## orthorhombic tantalum(V) nitride
PBE+D3 results
conventional cell volume (32 atoms): 409.3 Å³
volume per atom: 12.79 Å³

## ScYN2 (P4/mmm)
RPBE results
unit-cell volume: 53.72 Å³
number of formula units Z: 1

## NiTi(PO4)2 (P21/c)
r2SCAN+U results
unit-cell volume (24 atoms): 267.1 Å³

## CuCoO2 delafossite
DFT-r2SCAN results
cell volume (hexagonal axes): 117.8 Å³
number of atoms in the cell: 12

## Fr2NaGaCl6 (Fm-3m)
DFT-PBEsol results
volume of the unit cell (Z = 4): 1111 Å³

## KNa3Ag2Sb2 (Pm)
r2SCAN+rVV10 results
volume of the conventional unit cell: 222.3 Å³
number of atoms in the cell: 8
volume per atom: 27.79 Å³

## Nd4PTe3 (Cmmm)
DFT-r2SCAN results
conventional cell volume (Z = 2): 490.6 Å³

## K2Tl3Mo2I11 (C2/m)
r2SCAN+U results
cell volume (36 atoms): 1661 Å³
volume per atom: 46.15 Å³

## IrNiSn4 (P4/mmm)
OFR2 results
unit cell volume (Z = 1): 122.9 Å³

## Ta2NbVN4 (Amm2)
DFT-r2SCAN results
unit cell volume: 165.2 Å³
number of atoms in the cell: 16
volume per atom: 10.32 Å³

## Pt6ZnIn (P4/mmm)
DFT-r2SCAN results
cell volume (Z = 1): 123.8 Å³
volume per atom: 15.48 Å³

## Pu4Ru7Ge6 (Im-3m)
DFT-r2SCAN results
volume of the unit cell: 581.7 Å³
number of atoms in the cell: 34

## BiTa3O9 (P21/m)
DFT-r2SCAN results
unit cell volume (Z = 2): 335.4 Å³

## V3In (Pm-3n)
MS-PBEl results
conventional cell volume (Z = 2): 121.7 Å³
volume per atom: 15.21 Å³

## BaB2S4 (Cc)
DFT-r2SCAN results
unit cell volume: 605.9 Å³
number of formula units Z: 4

## ZrVCl6 (P-31c)
r2SCAN+D3 results
unit-cell volume: 391.4 Å³
number of formula units Z: 2

## cubic Y2O3 (Ia-3)
vdW-DF-cx results
unit cell volume (Z = 16): 1190 Å³
volume per atom: 14.87 Å³

## Sc3Si4Bi3 (C2/m)
r2SCAN+rVV10 results
volume of the unit cell (160 atoms): 3669 Å³

## Ti3Ir3GeSi2 (P-62m)
DFT (LDA) results
cell volume V (Z = 1): 128.5 Å³
volume per atom: 14.28 Å³

## La3Si4 (Immm)
DFT-PBEsol results
cell volume: 323.5 Å³
number of formula units Z: 2
volume per atom: 23.11 Å³

## CsVCl6 (R-3)
BEEF-vdW results
unit cell volume (hexagonal axes, Z = 3): 745.7 Å³

## Nb2O5 (niobium pentoxide) (C2)
DFT-HSE06 results
cell volume V: 954.8 Å³
number of atoms in the cell: 70

## Nb7Sn (I4/mmm)
GFN1-xTB (tight binding) results
cell volume V: 294.7 Å³
number of formula units Z: 2

## RbMoBr6 (R-3m)
r2SCAN+rVV10 results
cell volume V (hexagonal axes, 24 atoms): 759.4 Å³
volume per atom: 31.64 Å³

## K3HF2 (P-3m1)
rev-vdW-DF2 results
volume of the conventional unit cell (6 atoms): 120.5 Å³

## AgSrBiTe3 (Cmcm)
r2SCAN+rVV10 results
conventional cell volume (24 atoms): 747.4 Å³
volume per atom: 31.14 Å³

## Ag2MgO2 (P21212)
DFT-r2SCAN results
unit cell volume (Z = 8): 570.0 Å³

## tetragonal perovskite barium titanate
MACE-MPA-0 (machine-learned potential) results
unit-cell volume: 67.18 Å³
number of formula units Z: 1
volume per atom: 13.44 Å³

## B1 lead sulfide
r2SCANh results
conventional cell volume: 212.2 Å³
number of formula units Z: 4

## Mn3TiO6 (P1)
r2SCAN+U results
unit-cell volume: 109.7 Å³
number of atoms in the cell: 10

## MnGeO (Pmn21)
DFT-r2SCAN results
cell volume V (Z = 2): 82.08 Å³
volume per atom: 13.68 Å³

## antifluorite magnesium silicide
DFT-HSE06 results
unit cell volume (12 atoms): 253.5 Å³